Computed values

Calculations on rhombohedral Lu17Al15O48 (No. 148) with r²SCAN yield a rigidity modulus of 90 GPa and a Young's modulus E of 230 GPa.
With r²SCAN, we obtain for LaIrSiN (P4/nmm) a rigidity modulus of 94.3 GPa, a Young's modulus E of 240 GPa, a Poisson's ratio of 0.27, a theoretical density of 9.35 g/cm^3, a bulk modulus (K) of 174 GPa and a universal anisotropy index (5G_V/GR + KV/KR − 6) of 0.13.